Computed values

At the DFT (r2SCAN) level, UO2Br2 (space group Pnma) shows a cell volume V of 472.0 Å³ and a number of formula units Z of 4. According to DFT (r2SCAN), InAl2P3 (space group Cmc2_1) has a cell volume V (Z = 4) of 530.4 Å³.